DFT results

## lithium lanthanum zinc germanide LiLaZn$_2$Ge$_2$ in P-3m1
DFT (r2SCAN) results
CIE 1976 lightness: 75
CIELAB red-green coordinate a*: 0.00
b*: 0.00
C*: 0.00

## barium copper tin antimonide Ba$_2$Cu$_4$SnSb$_3$ in P-4m2
DFT (r2SCAN) results
CIE 1976 lightness: 69
CIELAB red-green coordinate a*: 0.00
b*: -7
C*: 7

## intermetallic VWMo$_6$ in Cmmm
DFT (r2SCAN) results
CIE 1976 lightness: 81
CIELAB red-green coordinate a*: 1
b*: 0.00
C*: 1

## intermetallic BaPdIn in P2$_1$3
DFT (r2SCAN) results
CIE 1976 lightness: 77
CIELAB red-green coordinate a*: 1
b*: 9
C*: 9

## intermetallic Sr$_2$NiPt$_3$Al$_4$ in P-4m2
DFT (r2SCAN) results
CIE 1976 lightness: 84
CIELAB red-green coordinate a*: -1
b*: 5
C*: 5

## intermetallic SrCaMgGa in F-43m
DFT (r2SCAN) results
CIE 1976 lightness: 84
CIELAB red-green coordinate a*: -3
b*: -3
C*: 4

## intermetallic Pd$_3$CuGa in Cmcm
DFT (r2SCAN) results
CIE 1976 lightness: 80
CIELAB red-green coordinate a*: 1
b*: 6
C*: 6

## intermetallic NiPd$_3$ in I4/mmm
DFT (r2SCAN) results
CIE 1976 lightness: 87
CIELAB red-green coordinate a*: 2
b*: 4
C*: 4

## yttrium zirconium antimonide Y$_4$ZrSb$_5$ in I4/m
r2SCAN+rVV10 results
CIE 1976 lightness: 71
CIELAB red-green coordinate a*: -1
b*: 1
C*: 2

## intermetallic SrLaAuSn in F-43m
DFT (r2SCAN) results
CIE 1976 lightness: 81
CIELAB red-green coordinate a*: -5
b*: -1
C*: 5

## LaRh4Se8 in R-3m
DFT (r2SCAN) results
CIE 1976 lightness: 72
CIELAB red-green coordinate a*: -2
b*: 1
C*: 2

## intermetallic ScCoNiAl in F-43m
DFT (r2SCAN) results
CIE 1976 lightness: 76
CIELAB red-green coordinate a*: 0.00
b*: 7
C*: 7

## Ta2V4C3P3 in C2/c
DFT (r2SCAN) results
CIE 1976 lightness: 76
CIELAB red-green coordinate a*: 1
b*: 3
C*: 3

## intermetallic Hf$_4$CuAu in P4/mmm
DFT (r2SCAN) results
CIE 1976 lightness: 77
CIELAB red-green coordinate a*: 0.00
b*: -1
C*: 1

## intermetallic La$_2$PdSn$_3$ in Cm
DFT (r2SCAN) results
CIE 1976 lightness: 78
CIELAB red-green coordinate a*: 2
b*: 3
C*: 3

## SrPdBi in I41md
r2SCAN+rVV10 results
CIE 1976 lightness: 71
CIELAB red-green coordinate a*: 3
b*: 3
C*: 4

## intermetallic Sr$_2$LaPd$_2$ in P4/mbm
DFT (r2SCAN) results
CIE 1976 lightness: 75
CIELAB red-green coordinate a*: 3
b*: 7
C*: 7

## intermetallic PdGaAl$_4$ in I4$_1$/amd
DFT (r2SCAN) results
CIE 1976 lightness: 79
CIELAB red-green coordinate a*: -2
b*: -10
C*: 10

## intermetallic CaCuAl in Pnma
DFT (r2SCAN) results
CIE 1976 lightness: 84
CIELAB red-green coordinate a*: 0.00
b*: -2
C*: 2

## intermetallic PdPtZn$_3$ in Cmcm
DFT (r2SCAN) results
CIE 1976 lightness: 83
CIELAB red-green coordinate a*: 0.00
b*: 7
C*: 7

## tantalum vanadium antimonide Ta$_2$VSb in Ama2
DFT (r2SCAN) results
CIE 1976 lightness: 81
CIELAB red-green coordinate a*: -1
b*: 4
C*: 4

## barium palladium copper phosphide Ba$_2$Pd$_6$CuP in R-3m
DFT (r2SCAN) results
CIE 1976 lightness: 75
CIELAB red-green coordinate a*: -2
b*: -5
C*: 5

## CaLaAu2 in P21/m
DFT (r2SCAN) results
CIE 1976 lightness: 78
CIELAB red-green coordinate a*: -1
b*: 25
C*: 25

## intermetallic LaRuAl$_3$ in P6$_3$/mmc
DFT (r2SCAN) results
CIE 1976 lightness: 75
CIELAB red-green coordinate a*: -1
b*: 2
C*: 3